Computed values

InMn₂AgS₄ [I-42m, tetragonal] (T = 300 K) was studied in DFT-r2SCAN, where its median free path ℓ of the phonons that carry heat equals 33 nm, its thermal-conductivity-weighted median phonon group velocity equals 1.7 km/s and its median τ_ph (heat carriers) equals 18 ps. Within DFT-r2SCAN, tritin tetroxide (Sn₃O₄) [P4₂/mbc, tetragonal] (T = 300 K) is found to have a median free path ℓ of the phonons that carry heat of 90 nm, a thermal-conductivity-weighted median phonon group velocity of 2.2 km/s and a median τ_ph (heat carriers) of 32 ps. Within DFT-r2SCAN, Yb₂O₂CN₂ [P-3m1, trigonal] (T = 600 K) is found to have a median free path ℓ of the phonons that carry heat of 11 nm, a thermal-conductivity-weighted median phonon group velocity of 2.5 km/s and a median τ_ph (heat carriers) of 4.1 ps. Within DFT-r2SCAN, Cu2HgSiSeS3 [Cm] (at 300 K) is found to have a median free path ℓ of the phonons that carry heat of 39 nm, a thermal-conductivity-weighted median phonon group velocity of 1.8 km/s and a median τ_ph (heat carriers) of 18 ps.